Computed values

cubic MgAl2O4(100)/fcc Ni(100)
functional: r2SCAN+rVV10
remark: an idealized interface; this method failed its lab check
inverse interface capacitance with both electronic and lattice screening: 0.4 m²/F
ΔEOT in the static (relaxed-ion) limit: 0.2 Å